Calculated properties

At the r2SCAN+U level, CuCr2PuO8 in Cmmm shows an optical reflectivity R at 450 nm of 26 %, an optical reflectivity R at 550 nm of 27 %, an optical reflectivity R at 633 nm of 24 % and an optical reflectivity R at 650 nm of 24 %.
At the r2SCAN level, the barium palladium indium germanide Ba₂Pd₄InGe₃ in P4̄m2, tetragonal shows an optical reflectivity R at 450 nm of 40 %, an optical reflectivity R at 550 nm of 66 %, an optical reflectivity R at 633 nm of 66 % and an optical reflectivity R at 650 nm of 66 %.
At the r2SCAN level, BaIn₆Sn intermetallic in P4/mmm, tetragonal shows an optical reflectivity R at 450 nm of 70 %, an optical reflectivity R at 550 nm of 66 %, an optical reflectivity R at 633 nm of 65 % and an optical reflectivity R at 650 nm of 65 %.
At the r2SCAN level, Sc₄ZrIn intermetallic in Pmmm, orthorhombic shows an optical reflectivity R at 450 nm of 47 %, an optical reflectivity R at 550 nm of 55 %, an optical reflectivity R at 633 nm of 57 % and an optical reflectivity R at 650 nm of 57 %.
At the r2SCAN level, Mn₃Ni₄Al intermetallic in I4/mmm, tetragonal shows an optical reflectivity R at 450 nm of 41 %, an optical reflectivity R at 550 nm of 45 %, an optical reflectivity R at 633 nm of 49 % and an optical reflectivity R at 650 nm of 51 %.
According to r2SCAN, Ni4Al3Si in P4/mmm has an optical reflectivity R at 450 nm of 49 %, an optical reflectivity R at 550 nm of 45 %, an optical reflectivity R at 633 nm of 37 % and an optical reflectivity R at 650 nm of 36 %.
At the r2SCAN level, Sc4NiGa in P21/m shows an optical reflectivity R at 450 nm of 45 %, an optical reflectivity R at 550 nm of 47 %, an optical reflectivity R at 633 nm of 52 % and an optical reflectivity R at 650 nm of 52 %.
According to r2SCAN, WRh₄Ir₂ intermetallic in C2/m, monoclinic has an optical reflectivity R at 450 nm of 70 %, an optical reflectivity R at 550 nm of 71 %, an optical reflectivity R at 633 nm of 75 % and an optical reflectivity R at 650 nm of 75 %.
According to r2SCAN, ordered Sr₀.₅Ca₀.₅Ag in P4/mmm, tetragonal has an optical reflectivity R at 450 nm of 52 %, an optical reflectivity R at 550 nm of 55 %, an optical reflectivity R at 633 nm of 45 % and an optical reflectivity R at 650 nm of 46 %.
At the r2SCAN+rVV10 level, BiSb in R-3m shows an optical reflectivity R at 450 nm of 79 %, an optical reflectivity R at 550 nm of 76 %, an optical reflectivity R at 633 nm of 70 % and an optical reflectivity R at 650 nm of 69 %.
At the r2SCAN level, Sr₂CaPdPt₈ intermetallic in R3̄m, rhombohedral shows an optical reflectivity R at 450 nm of 53 %, an optical reflectivity R at 550 nm of 60 %, an optical reflectivity R at 633 nm of 63 % and an optical reflectivity R at 650 nm of 64 %.
According to r2SCAN, ZrCuAuIn in F-43m has an optical reflectivity R at 450 nm of 48 %, an optical reflectivity R at 550 nm of 48 %, an optical reflectivity R at 633 nm of 45 % and an optical reflectivity R at 650 nm of 47 %.
According to r2SCAN, the calcium platinum gold germanide Ca₂Pt₄AuGe₃ in P4̄m2, tetragonal has an optical reflectivity R at 450 nm of 44 %, an optical reflectivity R at 550 nm of 55 %, an optical reflectivity R at 633 nm of 62 % and an optical reflectivity R at 650 nm of 61 %.
At the r2SCAN level, MgAgAu₂Zn₂ intermetallic in P3̄m1, trigonal shows an optical reflectivity R at 450 nm of 71 %, an optical reflectivity R at 550 nm of 83 %, an optical reflectivity R at 633 nm of 86 % and an optical reflectivity R at 650 nm of 86 %.
At the r2SCAN level, Rh₅CuGa₄ intermetallic in P4/mmm, tetragonal shows an optical reflectivity R at 450 nm of 50 %, an optical reflectivity R at 550 nm of 49 %, an optical reflectivity R at 633 nm of 52 % and an optical reflectivity R at 650 nm of 52 %.
At the r2SCAN level, WNi₅Zn₄ intermetallic in P4/mmm, tetragonal shows an optical reflectivity R at 450 nm of 46 %, an optical reflectivity R at 550 nm of 59 %, an optical reflectivity R at 633 nm of 61 % and an optical reflectivity R at 650 nm of 62 %.
At the r2SCAN level, CaLa₄Au₅ intermetallic in P4/mmm, tetragonal shows an optical reflectivity R at 450 nm of 42 %, an optical reflectivity R at 550 nm of 67 %, an optical reflectivity R at 633 nm of 60 % and an optical reflectivity R at 650 nm of 60 %.
According to r2SCAN, the manganese palladium telluride MnPd₇Te₂ in I4/mmm, tetragonal has an optical reflectivity R at 450 nm of 55 %, an optical reflectivity R at 550 nm of 61 %, an optical reflectivity R at 633 nm of 61 % and an optical reflectivity R at 650 nm of 62 %.
According to r2SCAN, WRh₆Sn intermetallic in P4/mmm, tetragonal has an optical reflectivity R at 450 nm of 69 %, an optical reflectivity R at 550 nm of 68 %, an optical reflectivity R at 633 nm of 65 % and an optical reflectivity R at 650 nm of 65 %.
According to r2SCAN, Co2GaGe2 in P-3m1 has an optical reflectivity R at 450 nm of 43 %, an optical reflectivity R at 550 nm of 46 %, an optical reflectivity R at 633 nm of 51 % and an optical reflectivity R at 650 nm of 51 %.
According to r2SCAN, the scandium magnesium gallium nitride Sc₂MgGaN in P4/mmm, tetragonal has an optical reflectivity R at 450 nm of 47 %, an optical reflectivity R at 550 nm of 46 %, an optical reflectivity R at 633 nm of 43 % and an optical reflectivity R at 650 nm of 43 %.
At the r2SCAN level, ScTiNiIr intermetallic in F4̄3m, cubic shows an optical reflectivity R at 450 nm of 41 %, an optical reflectivity R at 550 nm of 42 %, an optical reflectivity R at 633 nm of 48 % and an optical reflectivity R at 650 nm of 49 %.
According to r2SCAN, Mg₅Rh₆Zn intermetallic in Immm, orthorhombic has an optical reflectivity R at 450 nm of 50 %, an optical reflectivity R at 550 nm of 50 %, an optical reflectivity R at 633 nm of 54 % and an optical reflectivity R at 650 nm of 56 %.
According to r2SCAN, Sc₃ZrC₂Te₂ in P3m1, trigonal has an optical reflectivity R at 450 nm of 35 %, an optical reflectivity R at 550 nm of 39 %, an optical reflectivity R at 633 nm of 41 % and an optical reflectivity R at 650 nm of 41 %.
According to r2SCAN, the cobalt gold telluride CoAuTe₂ in R3̄m, rhombohedral has an optical reflectivity R at 450 nm of 38 %, an optical reflectivity R at 550 nm of 41 %, an optical reflectivity R at 633 nm of 43 % and an optical reflectivity R at 650 nm of 43 %.
At the r2SCAN level, the actinium magnesium silicide Ac₂Mg₆Si₃ in P6̄2m, hexagonal shows an optical reflectivity R at 450 nm of 55 %, an optical reflectivity R at 550 nm of 61 %, an optical reflectivity R at 633 nm of 59 % and an optical reflectivity R at 650 nm of 59 %.
According to r2SCAN, CaPdAu₁₁ intermetallic in C2/m, monoclinic has an optical reflectivity R at 450 nm of 49 %, an optical reflectivity R at 550 nm of 55 %, an optical reflectivity R at 633 nm of 64 % and an optical reflectivity R at 650 nm of 66 %.
According to r2SCAN, CoRuAl2 in P4/mmm has an optical reflectivity R at 450 nm of 39 %, an optical reflectivity R at 550 nm of 46 %, an optical reflectivity R at 633 nm of 50 % and an optical reflectivity R at 650 nm of 51 %.
At the r2SCAN level, the yttrium rhodium tin boride Y₂Rh₅SnB₂ in P4/mbm, tetragonal shows an optical reflectivity R at 450 nm of 45 %, an optical reflectivity R at 550 nm of 48 %, an optical reflectivity R at 633 nm of 47 % and an optical reflectivity R at 650 nm of 47 %.
According to r2SCAN, Sc2HfRh5B2 in P4/mbm has an optical reflectivity R at 450 nm of 42 %, an optical reflectivity R at 550 nm of 43 %, an optical reflectivity R at 633 nm of 47 % and an optical reflectivity R at 650 nm of 48 %.
At the r2SCAN level, HfGa2Al6 in C2/m shows an optical reflectivity R at 450 nm of 74 %, an optical reflectivity R at 550 nm of 74 %, an optical reflectivity R at 633 nm of 72 % and an optical reflectivity R at 650 nm of 72 %.
At the r2SCAN+rVV10 level, La₄SiSeS₂ in P2/m, monoclinic shows an optical reflectivity R at 450 nm of 25 %, an optical reflectivity R at 550 nm of 25 %, an optical reflectivity R at 633 nm of 30 % and an optical reflectivity R at 650 nm of 30 %.